Crystal; Symmetry; Method; Result
chi-phase Sc5Re24; -; r2SCAN; "energy above hull (E_hull) 0.0 meV/atom; atomisation energy per atom 7.19 eV atom⁻¹; DOS at the Fermi level 0.46 per eV per atom; γ_bare 31.0 mJ/(mol K²); mass density 17.11 g/cm3; ΔEf with SOC -0.246 eV atom⁻¹"
YRhPtSi2; I-4m2; r2SCAN; "energy above hull (E_hull) 48 meV/atom; atomisation energy per atom 6.07 eV atom⁻¹; DOS at the Fermi level 0.48 per eV per atom; γ_bare 5.65 mJ/(mol K²); mass density 8.93 g/cm3; ΔEf with SOC -1.146 eV atom⁻¹"
YNi2In3; Cmcm; r2SCAN; "energy above hull (E_hull) 92 meV/atom; atomisation energy per atom 3.78 eV atom⁻¹; DOS at the Fermi level 0.52 per eV per atom; γ_bare 7.32 mJ/(mol K²); mass density 7.97 g/cm3"
HfTa2N4; Cmcm; r2SCAN; "energy above hull (E_hull) 59 meV/atom; atomisation energy per atom 7.36 eV atom⁻¹; DOS at the Fermi level 0.36 per eV per atom; γ_bare 5.88 mJ/(mol K²); mass density 12.76 g/cm3; ΔEf with SOC -1.433 eV atom⁻¹"
Sc2Mn2Fe15; R-3m; r2SCAN; "energy above hull (E_hull) 86 meV/atom; atomisation energy per atom 4.41 eV atom⁻¹; DOS at the Fermi level 0.69 per eV per atom; γ_bare 30.8 mJ/(mol K²); mass density 6.74 g/cm3"
ScZrFe4; F-43m; r2SCAN; "energy above hull (E_hull) 0.0 meV/atom; atomisation energy per atom 4.94 eV atom⁻¹; DOS at the Fermi level 0.34 per eV per atom; γ_bare 4.86 mJ/(mol K²); mass density 6.76 g/cm3"
La2Rh3InAs4; P-4m2; r2SCAN; "energy above hull (E_hull) 135 meV/atom; atomisation energy per atom 4.73 eV atom⁻¹; DOS at the Fermi level 0.37 per eV per atom; γ_bare 8.8 mJ/(mol K²); mass density 8.36 g/cm3"
YAgGa6; P4/mmm; r2SCAN; "energy above hull (E_hull) 56 meV/atom; atomisation energy per atom 3.25 eV atom⁻¹; DOS at the Fermi level 0.17 per eV per atom; γ_bare 3.20 mJ/(mol K²); mass density 6.68 g/cm3"
NbVMnNi9; R3m; r2SCAN; "energy above hull (E_hull) 32 meV/atom; atomisation energy per atom 4.89 eV atom⁻¹; DOS at the Fermi level 0.39 per eV per atom; γ_bare 10.9 mJ/(mol K²); mass density 8.84 g/cm3"
YbSn(PO4)2; C2/c; r2SCAN; "energy above hull (E_hull) 86 meV/atom; atomisation energy per atom 5.42 eV atom⁻¹; DOS at the Fermi level 0.38 per eV per atom; γ_bare 10.8 mJ/(mol K²); mass density 5.28 g/cm3; ΔEf with SOC -2.516 eV atom⁻¹"
Ti8RhPd3; P4/mmm; r2SCAN; "energy above hull (E_hull) 4 meV/atom; atomisation energy per atom 5.10 eV atom⁻¹; DOS at the Fermi level 0.61 per eV per atom; γ_bare 17.2 mJ/(mol K²); mass density 7.07 g/cm3"
ZrTiGe; P-62m; r2SCAN; "energy above hull (E_hull) 8 meV/atom; atomisation energy per atom 5.57 eV atom⁻¹; DOS at the Fermi level 0.55 per eV per atom; γ_bare 3.87 mJ/(mol K²); mass density 6.47 g/cm3"
Ag4GaAl8; Pm; r2SCAN; "energy above hull (E_hull) 97 meV/atom; atomisation energy per atom 3.24 eV atom⁻¹; DOS at the Fermi level 0.29 per eV per atom; γ_bare 8.8 mJ/(mol K²); mass density 5.40 g/cm3"
Sr4Mg3Al; P4/mmm; r2SCAN; "energy above hull (E_hull) 62 meV/atom; atomisation energy per atom 2.05 eV atom⁻¹; DOS at the Fermi level 0.77 per eV per atom; γ_bare 14.56 mJ/(mol K²); mass density 2.65 g/cm3"
Re3N; P-6m2; r2SCAN; "energy above hull (E_hull) 0.0 meV/atom; atomisation energy per atom 6.96 eV atom⁻¹; DOS at the Fermi level 0.42 per eV per atom; γ_bare 3.96 mJ/(mol K²); mass density 19.46 g/cm3; ΔEf with SOC -0.066 eV atom⁻¹"
VCo3Al2; P4/mmm; r2SCAN; "energy above hull (E_hull) 59 meV/atom; atomisation energy per atom 4.75 eV atom⁻¹; DOS at the Fermi level 0.40 per eV per atom; γ_bare 5.70 mJ/(mol K²); mass density 6.65 g/cm3"